Simulation summary

* WTa2Mo6 (space group P-31m): LDA cell volume V 139.2 Å³, number of atoms in the cell 9
* SrFeO3 (space group R3m): r2SCAN unit-cell volume (hexagonal axes, Z = 9) 532.4 Å³
* Ba4B2O6BrCl (space group P3m1): PBEsol unit cell volume (14 atoms) 278.3 Å³
* C2Cl4N3P (space group Cmcm): LDA cell volume 709.5 Å³, number of formula units Z 4
* Zn5Pb3S6Se2 (space group P3m1): r2SCAN cell volume (16 atoms) 398.5 Å³, volume per atom 24.90 Å³
* ScGaIn6Al2N10 (space group C2): HSE12s cell volume V 545.7 Å³, number of atoms in the cell 40
* C8H16HgN6S2 (space group C2/c): r²SCAN+rVV10 conventional cell volume 1453 Å³, number of atoms in the cell 132, volume per atom 11.01 Å³
* BiTl4Br7 (space group C2/m): r²SCAN+rVV10 cell volume V 825.8 Å³, number of atoms in the cell 24